Computed values

Compound  Space group  Functional  Cell volume (5 atoms) [Å³]
RbCaF3  Pm-3m  r²SCAN  88.05